DFT results

When cesium 5-azidotetrazolate (CsCN<sub>7</sub>) in P2<sub>1</sub>2<sub>1</sub>2<sub>1</sub>, #19 is calculated with r²SCAN, the mean on site force constant (Cs) is 26 N/m, the mean on site force constant (C) is 814 N/m and the mean on site force constant (N) is 644 N/m.